Computed values

CaO₈Sn₄ (R-3m, #166) | DFT-PBEsol | unit cell volume (hexagonal axes): 635.7 Å³ | number of formula units Z: 3 | volume per atom: 16.30 Å³
CGeSi₂ (P-4m2, #115) | PET-OMAD-S (machine-learned potential) | unit cell volume: 59.90 Å³ | number of atoms in the cell: 4
Ba₂Li₂S₅Zr (C2/m, #12) | WC | unit cell volume (Z = 2): 457.6 Å³
HfNTa₂ (P4/nmm, #129) | DFT (r2SCAN) | unit cell volume (8 atoms): 120.6 Å³
AsI₄P₃Te₄ (P3m1, #156) | PET-OMat-S+D3(BJ) (machine-learned potential) | unit cell volume: 359.6 Å³ | number of formula units Z: 1 | volume per atom: 29.97 Å³
SZr₂ (P-3m1, #164) | DFT-PBEsol | unit cell volume (3 atoms): 59.03 Å³ | volume per atom: 19.68 Å³
Nb₂Se₃Ta (R32, #155) | SevenNet-l3i5 (machine-learned potential) | unit cell volume (hexagonal axes): 334.4 Å³ | number of atoms in the cell: 18
TiW₂ (P6₃/mmc, #194) | r2SCAN+rVV10 | unit cell volume (12 atoms): 204.5 Å³